Simulation summary

1. Ba2PdSn6 (P-3m1): DFT-PBEsol phonon-limited resistivity along the most conductive direction at 300 K, including spin-orbit coupling 32.34 μΩ·cm, ρ_max/ρ_min over crystal directions (SOC included) 1.65, phonon-limited resistivity at 77 K from the Ziman formula, including spin-orbit coupling 8.15 μΩ·cm, phonon-limited (1/ρ)(dρ/dT) at T = 300 K (with SOC) 0.342 % per K, Drude momentum relaxation time at T = 300 K including spin–orbit interaction 7.8 fs, PBEsol+SOC intraband plasma frequency 4.11 eV